{"compound": "SiSe2", "space_group": "P3121", "method": "GGA-PBE", "volume of the conventional unit cell [Å³]": 238.9, "number of atoms in the cell": 9, "volume per atom [Å³]": 26.54}
{"compound": "monoclinic Au2AgNiIn2", "space_group": "C2", "method": "HSE", "cell volume (Z = 2) [Å³]": 221.2}
{"compound": "infinite-layer SrCuO2", "space_group": "P4/mmm", "method": "r2SCAN+U", "volume of the unit cell (4 atoms) [Å³]": 52.84}
{"compound": "Mg6Hf2ZrIn3", "space_group": "C2/m", "method": "r2SCAN+rVV10", "volume of the conventional unit cell (24 atoms) [Å³]": 502.7}